With r2SCAN, we obtain for La2Mg (#164) a net moment per formula unit of 0.00 μB.

With r2SCAN, we obtain for Cr3TaS8 (#166) a net moment per formula unit of 7.09 μB.

With HSE06+D3, we obtain for AlAsS4 (P21/c) a net moment per formula unit of 0.00 μB.

Calculations on MoO3 (I-42d) with r²SCAN+U yield a net moment per formula unit of 0.00 μB.